Simulation summary

According to r²SCAN, AgZnF₅ (silver zinc fluoride) [P1̄] has a highest polar longitudinal optical phonon frequency of 611 cm^-1.
According to r²SCAN, In2Si2O7 [C2/m] has a highest polar longitudinal optical phonon frequency of 1214 cm^-1.